Calculated properties

At the GW (G0W0 from PBE) level, CsCl3 (space group #166) shows a calculated minimum vertical band gap of 6.203 eV. At the r²SCAN level, SrOsTeO6 (space group #149) shows a T_N of 507 K, a mean-field critical temperature of 917 K, a Curie–Weiss temperature of 917 K and a magnon bandwidth of 316 meV. At the r²SCAN level, CuAuAl2O4 (space group #187) shows a first-neighbor distance r(Cu–O) of 1.86 Å, a first-neighbor distance r(Al–O) of 1.91 Å and a first-neighbor distance r(Au–O) of 2.12 Å. At the r2SCAN with HSE06 band edges level, a Sn-for-In substitution in InAl3As4 (space group #215) shows an E_ZPL (hole capture, initial charge 0) of 1.97 eV, a Franck–Condon shift for hole capture at charge 0 of 0.14 eV, a mean phonon energy of the q → q + 1 hole-capture transition with q = 0 of 29 meV, a lower bound to the Huang-Rhys S factor for hole capture at a centre in charge state 0 of 4.7, a classical activation barrier to radiationless hole capture at a centre of charge 0 of 6.21 eV and a vertical emission energy for radiative hole capture by the 0 state of 1.83 eV. At the r²SCAN level, MnAs4 (space group C2/m) shows an elastic shear modulus of 26.7 GPa, a Young's modulus of elasticity of 64.9 GPa, a Poisson's coefficient ν of 0.21, a theoretical density of 5.47 g cm⁻³, a bulk modulus of elasticity of 33.5 GPa and a universal anisotropy index (5G_V/G_R + K_V/K_R − 6) of 0.76. According to HSE06, C15H21Br3 (space group #146) has a calculated energy band gap of 4.5 eV. At the r²SCAN level, MgAu2Ga3 (space group #71) shows a color coordinate L* of 86, a CIELAB a* (+ red, − green) of 0.00, a b* of 0.00 and a chroma C* of 1. At the WC level, VTi2Si3C6 (space group P3m1) (at 6 GPa) shows a calculated energy band gap of 0.0 eV. According to G0W0+BSE, a two-dimensional structure of Pd2Se3 (space group #63) (1-layer) has a binding energy of the first direct exciton of 0.539 eV. At the r2SCAN+rVV10 level, Sn3Te2S2 (space group #12) shows a second-order elastic constant C11 of 80.2 GPa, a second-order elastic constant C12 of 24.5 GPa, a second-order elastic constant C13 of 18.8 GPa, a second-order elastic constant C22 of 68.1 GPa, a second-order elastic constant C23 of 21.4 GPa and a second-order elastic constant C33 of 68.9 GPa. At the r²SCAN level, the Mössbauer hyperfine parameters of 193Ir in RuIrPd2 (space group #160) shows a chemical isomer shift of Ir relative to iridium metal of 0.44 mm/s. At the r²SCAN level, Mg3RhIn (space group #12) shows a mean Bader charge on magnesium atoms of 1.45 e, a mean Bader charge on rhodium atoms of -2.89 e and a mean Bader charge on indium atoms of -1.46 e. At the r²SCAN level, CaCuAgSn2 (space group #119) shows a formation enthalpy of -0.3 eV atom⁻¹. According to r2SCAN+rVV10 with HSE06 band edges, a S-for-O substitution in PtOF2 (space group #29) (chemical potentials set by the host's decomposition products) has a formation energy in the +1 charge state with the Fermi level at the valence band maximum of 3.32 eV and a formation energy in the 0 charge state with the Fermi level at the valence band maximum of 3.50 eV. According to r2SCAN with HSE06 band edges, an O interstitial in cuprite-type silver oxide (chemical potentials set by the host's decomposition products) has a formation energy in the +1 charge state with the Fermi level at the valence band maximum of 0.72 eV, a formation energy in the 0 charge state with the Fermi level at the valence band maximum of 1.08 eV, a formation energy in the -1 charge state with the Fermi level at the valence band maximum of 2.20 eV and a formation energy in the -2 charge state with the Fermi level at the valence band maximum of 4.27 eV. According to r²SCAN, the (0001) face of Mg2MnFe3 (space group #194) has a surface energy per unit area of 1.7 J/m². At the r2SCAN+rVV10 level, thallium hexachloroosmate (space group #139) shows a m_e* (DOS) of 9.0 m_0, an effective density of states for electrons at T = 300 K of 6.7e+20 cm⁻³, a ΔE to next CB (same spin) of 0.00 eV, a hole effective mass of 3.4 m_0, a DOS effective mass m*_DOS (holes) of 4.4 m_0 and a N_V (300 K) of 2.3e+20 cm⁻³. According to r2SCAN+rVV10, Rb3MnSc2Se6 (space group #12) has an E_above_hull of 53 meV per atom, a cohesive energy E_c of 4.11 eV atom⁻¹ and a theoretical density of 4.55 g cm⁻³. At the r²SCAN level, Li2MnSnS4 (space group #7) shows a lithium phonon band centre of 320 cm⁻¹, a manganese phonon band centre of 161 cm⁻¹, a tin phonon band centre of 145 cm⁻¹ and a sulfur phonon band centre of 231 cm⁻¹. At the HSE06 level, a W vacancy next to a Se vacancy in 2H-tungsten diselenide shows a binding energy of the complex (energy released on pairing) for E_F at the VBM of 2.21 eV and a binding energy of the complex (energy released on pairing) for neutral defects of 2.21 eV. According to r²SCAN, AcC2 (space group #139) has a bandgap calculated with spin–orbit coupling (SOC) of 0.00 eV. According to r²SCAN, the (0001) face of Na2LiTaNb2O6 (space group #194) has a surface ionisation energy of 1.2 eV. At the r2SCAN+U level, Ba3MgPu2O9 (space group P-3m1) shows a number of electrons in occupied 2p states per O atom of 4.9 and a mean energy of the filled oxygen 2p states measured from the valence band edge of -2.22 eV. At the PET-MAD-S 1.6 (machine-learned potential) level, In7GaAs5Sb3 (space group #160) (remark: without LO-TO splitting) shows an ω_max(Γ) of 244 cm⁻¹.